DFT results

formula	space group	method	mean distance from In to its nearest neighbour [Å]
Ba2InSnAs	P21/m	DFT-r2SCAN	2.583